AlB2-type ZrB2; revTPSS; unit cell volume (3 atoms) 30.42 Å³; volume per atom 10.14 Å³
cubic Cs2AgBiCl6; WC; conventional cell volume 1222 Å³; number of atoms in the cell 40; volume per atom 30.55 Å³
intermetallic Fe2RhPt8 (space group C2/m); DFT-r2SCAN; volume of the conventional unit cell (Z = 2) 324.3 Å³
intermetallic VSn (space group P6/mmm); DFT-r2SCAN; conventional cell volume (Z = 3) 122.9 Å³